Simulation summary

[r²SCAN+rVV10] CuReCl₆ [C2/m]: density of states at the Fermi energy including spin-orbit interaction = 0.22 per eV per atom
[r2SCAN meta-GGA] Ta₆ReTc [I4/mmm]: density of states at the Fermi energy including spin-orbit interaction = 0.58 per eV per atom
[r2SCAN meta-GGA] ordered Hf₁.₅Zr₀.₅Mn [P4/mmm]: density of states at the Fermi energy including spin-orbit interaction = 0.88 per eV per atom, binding energy per atom relative to free atoms (SOC included) = 5.01 eV/atom
[r2SCAN meta-GGA] SrCoSn2 [Cmcm]: density of states at the Fermi energy including spin-orbit interaction = 0.41 per eV per atom